DFT results

DFT-r2SCAN predicts that Y2O(CN2)2 in C2/c, No. 15 (at 600 K) has a phonon thermal conductivity of 2.4 W m-1 K-1, a lattice contribution to thermal conductivity in the isotopically pure limit of 2.4 W m-1 K-1, a lattice thermal conductivity including grain-boundary scattering (100 nm grains) of 2.1 W m-1 K-1, a phonon thermal diffusivity of 0.82 mm²/s, a volumetric heat capacity at constant volume of 2.95 MJ/(m³ K) and a heat-capacity-weighted phonon–phonon linewidth in per cent of frequency of 4.5.

DFT-r2SCAN gives Sr2CaPd4As3 in P-4m2 a plasma frequency of 2.81 eV, a r.m.s. Fermi speed of 3.76 ×10⁵ m/s, a resistivity–mean free path product (ρλ) of 24.5 ×10⁻¹⁶ Ω m², an ωp,min of 2.76 eV, a maximum Drude plasma frequency of 2.84 eV and a ρ0λ along the best axis of 21.8 ×10⁻¹⁶ Ω m².

r²SCAN + spin-orbit coupling predicts that FeAsS in P21/c, No. 14 (remark: The undoped crystal's own electrons and holes change the coefficient by 10 μV/K or more up to 10¹⁸ per cm³ at 600 K and up to 10²⁰ at 900 K, and the second set's often at heavier doping and lower temperature too. Those values, of which some even have their sign reversed, hang on the gap, and on giving electrons and holes the same relaxation time. r2SCAN usually makes a gap too narrow) has an undoped electrical conductivity over relaxation time at 600 K of 0.0051 ×10¹⁸ per Ω m s and an undoped electrical conductivity over relaxation time at 900 K of 0.12 ×10¹⁸ per Ω m s.

DFT-r2SCAN predicts that NaAgCd2In2S6 in Pm, No. 6 (1 + 1 superlattice) has a directionally averaged hole effective mass (harmonic mean) of 0.586 m_0.

DFT-r2SCAN predicts that NaSbSe2 in R-3m, No. 166 has an ion-clamped dielectric constant (r²SCAN) of 10.73.

DFT-r2SCAN predicts that BaPbLu4O8 in Amm2, No. 38 has a volume of 14.7 Å³/atom.

r²SCAN+rVV10 predicts that Ba3LaTe4 in Cmmm, No. 65 has a Fermi-level DOS projected onto Ba 5d orbitals (per eV per Ba atom) of 0.40, a Fermi-level DOS projected onto La 5d orbitals (per eV per La atom) of 0.93, a Fermi-level DOS projected onto La 4f orbitals (per eV per La atom) of 0.16, a Fermi-level DOS projected onto Te 5s orbitals (per eV per Te atom) of 0.001 and a Fermi-level DOS projected onto Te 5p orbitals (per eV per Te atom) of 0.035.

DFT-PBEsol predicts that B2 IrAl in Pm-3m has a volume of 13.4 Å³/atom.

DFT-r2SCAN predicts that Fe3Co2 in I4/mmm, No. 139 has an ε2^inter(3 eV) of 18 and an ε2^inter(5 eV) of 4.8.

r²SCAN+rVV10 gives C7H7BO3 in Cc, No. 9 an EFG tensor eigenvalue Vzz for B of 3.08 ×10²¹ V/m², a ηQ(B) of 0.31, an unsigned quadrupole coupling constant (QCC) of B of 3.02 MHz and a highest-frequency B NQR line of 1.53 MHz.

rVV10 predicts that TeSe2 in C2, No. 5 (remark: doubtful: it relaxed to a cell whose proportions differ from the given one's by over 8%) has a lowest zone-center optical phonon frequency (negative if imaginary) of 100.1 cm-1.

DFT-r2SCAN predicts that V2RhPd6 in C2/m, No. 12 has an EFG tensor eigenvalue Vzz for V of 1.60 ×10²¹ V/m², a ηQ(V) of 0.54, an unsigned quadrupole coupling constant (QCC) of V of 2.01 MHz, a highest-frequency V NQR line of 0.418 MHz, an EFG tensor eigenvalue Vzz for Rh of -6.28 ×10²¹ V/m² and a ηQ(Rh) of 0.04.

DFT-r2SCAN predicts that Mn4FeRh5 in P4/mmm, No. 123 has an on-site magnetic moment m_Fe of 3.46 Bohr magnetons.

PBEsol+SOC predicts that alpha-O in C2/m (-1% uniaxial strain along [010]) has a maximum local spin moment of 0.806 Bohr magnetons and a maximum absolute local orbital moment of 0.001 Bohr magnetons.

r²SCAN+rVV10 gives KPaAs2 in R-3m, No. 166 (at 600 K) a phonon thermal conductivity of 2.9 W m-1 K-1, a lattice contribution to thermal conductivity in the isotopically pure limit of 2.9 W m-1 K-1, a lattice thermal conductivity including grain-boundary scattering (100 nm grains) of 2.3 W m-1 K-1, a phonon thermal diffusivity of 2.1 mm²/s, a volumetric heat capacity at constant volume of 1.39 MJ/(m³ K) and a heat-capacity-weighted phonon–phonon linewidth in per cent of frequency of 2.2.

DFT-HSE06 predicts that ZnCdP4 in Pc has a theoretical min. direct gap of 2.481 eV.